| Crystal | Symmetry | System | Functional | Remark | Energy gain upon self-trapping [eV] |
|---|---|---|---|---|---|
| cubic Ba₄O₃ | P4̄3m, #215 | small hole polaron | r2SCAN+rVV10 | no self-trapped carrier was found | 0.00 |